Computed values

- Ti2Nb2C3N [Cmmm]: PET-MAD-S 1.6 (machine-learned potential) formation energy -1.07 eV/atom
- monoclinic TiNbC [Cm]: r2SCAN formation energy -0.69 eV/atom
- orthorhombic CaLuCuS3 [Cmcm]: r2SCAN formation energy -1.88 eV/atom
- NaGaTaN3 [P63mc]: r2SCAN formation energy -0.89 eV/atom